First-principles data

* lithium strontium bromide (Li$_{2}$SrBr$_{4}$) (space group C2/m): DFT (PBEsol) conventional cell volume (Z = 2) 419.6 Å³, volume per atom 29.97 Å³
* strontium ruthenium lead oxide (SrRuPb$_{2}$O$_{6}$) (space group R$\bar{3}$): BLYP volume of the unit cell (hexagonal axes) 476.7 Å³, number of atoms in the cell 30, volume per atom 15.89 Å³
* Gd3BSb (space group Pm-3m): DFT (r2SCAN) cell volume 128.6 Å³, number of formula units Z 1
* bismuth oxyselenide (space group I4/mmm): DFT (r2SCAN) cell volume (10 atoms) 186.6 Å³
* protactinium platinum phosphide (PaPtP) (space group I4$_{1}$md): DFT (r2SCAN) unit cell volume 229.3 Å³, number of atoms in the cell 12
* gold aluminum telluride (AuAlTe$_{2}$) (space group I$\bar{4}$2d): PBEsol+D3(BJ) cell volume (Z = 4) 456.2 Å³
* magnesium monosulfide (space group R3m): SG4 unit cell volume (hexagonal axes, Z = 9) 403.2 Å³
* Nb$_{3}$Zr$_{2}$W$_{3}$ intermetallic (space group Immm): DFT (PBEsol) volume of the conventional unit cell 281.6 Å³, number of atoms in the cell 16
* lithium ytterbium selenide (LiYbSe$_{2}$) (space group R$\bar{3}$m): hybrid DFT (HSE06) conventional cell volume (hexagonal axes) 265.0 Å³, number of atoms in the cell 12
* Cu$_{2}$InGaTe$_{2}$Se$_{2}$ (space group Fmm2): hybrid DFT (HSE06) cell volume V 837.7 Å³, number of formula units Z 4
* 6R-calcium disilicide: DFT (r2SCAN) unit-cell volume (hexagonal axes, Z = 6) 393.3 Å³, volume per atom 21.85 Å³
* NiAl$_{7}$ intermetallic (space group C2/m): MACE-MPA-0 (machine-learned potential) volume of the conventional unit cell (16 atoms) 244.7 Å³